DFT (r2SCAN) run on Na₂CuF₄ (010) (P2₁/c, #14), top layer F, then Na finished: Δz of surface F (positive away from the slab center) = -0.05 angstrom
r2SCAN+rVV10 run on Sr₂SnS₄ (110) (Ama2, #40), top layer S, then 3 S finished: Δz of surface S (positive away from the slab center) = -0.13 angstrom
DFT (r2SCAN) run on MoGe2 (Pnma), (100) surface, ending in Ge over Ge and 2 Mo finished: Δz of surface Ge (positive away from the slab center) = -0.14 angstrom
DFT (r2SCAN) run on Er₂Ni₂In (001) (Cmmm, #65), top layer a half layer of Er, then Ni₂In finished: Δz of surface Er (positive away from the slab center) = -0.19 angstrom
DFT (r2SCAN) run on AgAuF₅ (011̄) (P1̄, #2), top layer F, then F and AgAuF finished: Δz of surface F (positive away from the slab center) = 0.07 angstrom
r2SCAN+rVV10 run on CuAu₃Te₂ (0001) (R3̄m, #166), top layer a half layer of Cu, then Te finished: Δz of surface Cu (positive away from the slab center) = -0.51 angstrom
DFT (r2SCAN) run on K2NiF4-type Rb2MgF4 (I4/mmm), (116) surface, ending in RbF over half a plane of F and Mg finished: Δz of surface F (positive away from the slab center) = -0.11 angstrom, Δz of surface Rb (positive away from the slab center) = 0.01 angstrom
DFT (r2SCAN) run on Ba₂Zr₆O₁₃ (010) (C2/m, #12), top layer Ba₂Zr₆O₁₃, then Ba₂Zr₆O₁₃ finished: Δz of surface Ba (positive away from the slab center) = -0.22 angstrom
DFT (r2SCAN) run on Y₂AlGe₃ (001) (Pnma, #62), top layer Y, then Ge finished: Δz of surface Y (positive away from the slab center) = -0.05 angstrom
DFT (r2SCAN) run on Ce₃BeCrS₇ (112̄0) (P6₃, #173), top layer Ce, then CeS₂, 2 S, Ce and 2 S finished: Δz of surface Ce (positive away from the slab center) = -0.44 angstrom
DFT (r2SCAN) run on Mn₃Ge₅ (100) (P4̄n2, #118), top layer Ge (out of 3 Ge), then Ge, Ge, 2 Ge (out of 3 Ge), 6 Mn and 3 Ge finished: Δz of surface Ge (positive away from the slab center) = 0.14 angstrom
DFT (r2SCAN) run on Sc₅Ge₃S (0001) (P6₃/mcm, #193), top layer a half layer of Sc₂S, then Sc₃Ge₃ finished: Δz of surface Sc (positive away from the slab center) = -0.21 angstrom, Δz of surface S (positive away from the slab center) = 0.12 angstrom
DFT (r2SCAN) run on C-type Ho₂O₃ (111), top layer 3 O, then 3 O and 3 O finished: Δz of surface O (positive away from the slab center) = -0.07 angstrom
r2SCAN+rVV10 run on CdS (213̄0) (P6₃mc, #186), top layer a half layer of CdS, then CdS finished: Δz of surface Cd (positive away from the slab center) = -0.62 angstrom, Δz of surface S (positive away from the slab center) = 0.08 angstrom
DFT (r2SCAN) run on Y2Pd (Pnma), (001) surface, ending in Y over YPd finished: Δz of surface Y (positive away from the slab center) = -0.04 angstrom
DFT (r2SCAN) run on Ag₂Cu₂TeO₆ (010) (C2/m, #12), top layer AgCuO₂, then TeO₂ finished: Δz of surface Cu (positive away from the slab center) = -0.42 angstrom, Δz of surface O (positive away from the slab center) = -0.07 angstrom, Δz of surface Ag (positive away from the slab center) = -0.15 angstrom
DFT (r2SCAN) run on ZnGa₂O₄ (011) (Imma, #74), top layer a half layer of Zn₂Ga, then O finished: Δz of surface Zn (positive away from the slab center) = -0.70 angstrom, Δz of surface Ga (positive away from the slab center) = -1.66 angstrom
DFT (r2SCAN) run on YVB₄ (010) (Pbam, #55), top layer 2 B, then Y finished: Δz of surface B (positive away from the slab center) = -0.13 angstrom
r2SCAN+U run on TaVO₄ (101̄) (P2₁/c, #14), top layer 2 O, then TaV finished: Δz of surface O (positive away from the slab center) = 0.07 angstrom
DFT (r2SCAN) run on Ba₃V₂O₈ (011̄2) (R3̄m, #166), top layer O, then Ba finished: Δz of surface O (positive away from the slab center) = 0.18 angstrom
r2SCAN+rVV10 run on cubic Cs₂AgSbCl₆ (111), top layer a half layer of Ag, then CsCl₃ finished: Δz of surface Ag (positive away from the slab center) = -1.11 angstrom